DFT results

formula	space group	system	theory	Sommerfeld parameter γ [mJ/(mol K²)]
tetragonal Ti2Si	I4/mcm	-	PBEsol+DMFT	4.140
tetragonal Ta3TiCN3	P4mm	-	PBEsol+DMFT	7.352
TiV5S6	P-31m	-	PBEsol+DMFT	43.07
Ta2Ni4Al3Ge3	I4/mmm	-	PBEsol+DMFT	9.25
NbW3Se7Te	P3m1	-	PBEsol+DMFT	19.48
Pt5Ni4	-	(001) thin film, approx. thickness: 8 Å, orientation: {210} (parent cubic basis), substitution: Cu for outermost Ni	PBEsol+DMFT	46.692
tetragonal CrIr2	I4/mmm	-	PBEsol+DMFT	7.911
Ni2CuIn	I4/mmm	(100) surface, 3.8 Å film	PBEsol+DMFT	13.648